Computed values

Within r2SCAN, ZrVP (Pnma) is found to have an optical absorption per unit volume of a small spherical particle in water between 400 and 700 nm of 13 μm²/μm³ and an optical absorption per unit volume of a small spherical particle in water between 700 and 1350 nm of 4.9 μm²/μm³. Al2InNP2 (Imm2) (at 2 GPa) was studied in PBEsol (remark: without LO-TO splitting), where its top zone-centre optical mode equals 725 cm^-1.